β-Sn3N4 in P63/m was studied in PET-OMAD-S+D3(BJ) (machine-learned potential), where its unit cell volume (14 atoms) equals 228.2 Å³ and its volume per atom equals 16.30 Å³.

Ni2Sc2O7 in Fd-3m, #227 was studied in r2SCAN+U, where its unit cell volume equals 844.8 Å³ and its number of atoms in the cell equals 88.

Within r2SCAN, Ce2SeF4 in R-3m is found to have a unit cell volume (hexagonal axes, Z = 3) of 344.4 Å³ and a volume per atom of 16.40 Å³.

Nb4Ga2CN in P-3m1, #164 was studied in r2SCAN, where its unit cell volume equals 113.0 Å³ and its number of formula units Z equals 1.

Within r2SCAN+rVV10, Ti3RuRh2SiP2 in Amm2, #38 is found to have a unit cell volume (18 atoms) of 248.0 Å³ and a volume per atom of 13.78 Å³.

Within r2SCAN+D4, AcBi2O4I in P4/mmm is found to have a unit cell volume (8 atoms) of 160.2 Å³.

Within PBE, ZrCoNiAl in F-43m, #216 is found to have a unit cell volume of 227.8 Å³ and a number of formula units Z of 4.

Within r2SCAN, Na2HgSnS2Te2 in Fmm2, #42 is found to have a unit cell volume of 1037 Å³ and a number of atoms in the cell of 32.

Within PBEsol, HfZrNbN3 in Imm2, #44 is found to have a unit cell volume of 134.6 Å³ and a number of atoms in the cell of 12.

Within MACE-MPA-0 (machine-learned potential), GeSi5N8 in F-43m, #216 is found to have a unit cell volume of 487.8 Å³ and a number of formula units Z of 4.

Within SevenNet-0 (machine-learned potential), YAl3 in Fm-3m, #225 is found to have a unit cell volume (16 atoms) of 305.8 Å³.

Within PBEsol, MnNi2SnN in P4/mmm, #123 is found to have a unit cell volume of 57.46 Å³ and a number of atoms in the cell of 5.